Computed values

Task: estimate the DFT-r2SCAN result for MoReSi2 (No. 99).
Answer: conventional cell volume (Z = 1) 54.28 Å³

Q: What does r²SCAN+D3(BJ) give for Ga4Ge4Te3S (No. 6)?
A: The conventional cell volume is 317.4 Å³ and the number of formula units Z is 1.

Task: estimate the DFT-PBEsol result for ZrNbWPd (Immm).
Answer: conventional cell volume (Z = 4) 270.9 Å³

Task: estimate the DFT-r2SCAN result for bct Sn (I4/mmm).
Answer: conventional cell volume (2 atoms) 54.64 Å³

Task: estimate the DFT-PBEsol result for AgGa4 (No. 68).
Answer: conventional cell volume (20 atoms) 366.1 Å³ and volume per atom 18.30 Å³

Task: estimate the DFT-PBEsol result for chalcopyrite AgGaS2.
Answer: conventional cell volume 335.3 Å³ and number of atoms in the cell 16

Task: estimate the DFT-r2SCAN result for MgRuRhSn (No. 216).
Answer: conventional cell volume (16 atoms) 247.2 Å³

Task: estimate the DFT-PBEsol result for Ta4NiCo (No. 97).
Answer: conventional cell volume (12 atoms) 181.6 Å³

Q: What does BLYP give for BaCaTi2O6 (P4/mmm)?
A: The conventional cell volume is 128.2 Å³ and the number of formula units Z is 1.

Task: estimate the PET-OMAD-S+D3(BJ) (machine-learned potential) result for WMoTe2Se2 (No. 6).
Answer: conventional cell volume 251.7 Å³ and number of formula units Z 2

Task: estimate the DFT (LDA) result for MnCo2In (No. 225).
Answer: conventional cell volume 196.9 Å³ and number of atoms in the cell 16

Q: What does HSE12s give for CoGe2 (No. 58)?
A: The conventional cell volume is 88.14 Å³, the number of atoms in the cell is 6 and the volume per atom is 14.69 Å³.

Q: What does r²SCAN+rVV10 give for BaAg3Te3 (No. 176)?
A: The conventional cell volume (Z = 2) is 454.9 Å³.

Task: estimate the PET-OMat-S (machine-learned potential) result for TaV2CN2 (No. 8).
Answer: conventional cell volume 115.9 Å³ and number of formula units Z 2

Task: estimate the r²SCAN+U+rVV10 result for Tl3FeCl6 (No. 36).
Answer: conventional cell volume (40 atoms) 1288 Å³

Q: What does r²SCAN+rVV10 give for NpIClF (No. 160)?
A: The conventional cell volume (hexagonal axes, Z = 3) is 319.2 Å³.